{"compound": "DyFeO3", "space_group": "R3c", "method": "r2SCAN", "remark": "4f moments left out", "energy advantage of parallel spin alignment over the best alternative arrangement [meV per magnetic atom]": -284}
{"compound": "Li13Ni6Ge5O21F3", "space_group": "Cm", "method": "r2SCAN", "energy advantage of parallel spin alignment over the best alternative arrangement [meV per magnetic atom]": -89}
{"compound": "MnPtO4", "space_group": "P21212", "method": "r2SCAN+U", "energy advantage of parallel spin alignment over the best alternative arrangement [meV per magnetic atom]": -17}
{"compound": "Ce6Fe2Ga", "space_group": "C2/m", "method": "r2SCAN", "remark": "the magnetic order is undecided", "energy advantage of parallel spin alignment over the best alternative arrangement [meV per magnetic atom]": 0.0}